Calculated properties

A random solid solution of BxSb1−xN (x = 0.964) [P63/mmc] was studied in hybrid DFT (HSE06) (remark: The cell didn't keep the structure that is given, since its atoms moved up to 1.2 Å from their sites, so its values are those of a distorted form), where its calculated band gap E_g equals 4.61 eV.

Within r²SCAN+U, Ba3Mn2Ta2O12 [Pn-3m] is found to have a calculated band gap E_g of 1.81 eV.

Within WC, FeNi4Zn3 [P4/mmm] (under biaxial strain of +2% in the (001) plane) is found to have a calculated band gap E_g of 0.00 eV.

Within r²SCAN+rVV10, CaAgSb2 [P4/nmm] is found to have a calculated band gap E_g of 0.00 eV.

Within hybrid DFT (HSE06), Co3Zn(110) surface [P4/mmm] (8.9 Å thick) is found to have a calculated band gap E_g of 0.00 eV.

Within BLYP, BeCN2 [I-42d] (at a pressure of 12 GPa) is found to have a calculated band gap E_g of 4.25 eV.

Ba2LaTaO6 [R-3] was studied in hybrid DFT (HSE06), where its calculated band gap E_g equals 5.17 eV.

C12H12CoN10O2 [P21/c] was studied in r²SCAN+rVV10, where its calculated band gap E_g equals 1.83 eV.

Within DFT (r2SCAN), Ti6ZnAs2 [P-62m] is found to have a calculated band gap E_g of 0.00 eV.

CsRbLi2I4 [Imm2] (under biaxial strain of -1% in the (100) plane) was studied in DFT (r2SCAN), where its calculated band gap E_g equals 4.33 eV.

K2NaCu2Cl6 [C2/m] was studied in hybrid DFT (HSE06), where its calculated band gap E_g equals 0.08 eV.

Hf3Fe5P4 [Pm] was studied in hybrid DFT (HSE06), where its calculated band gap E_g equals 0.00 eV.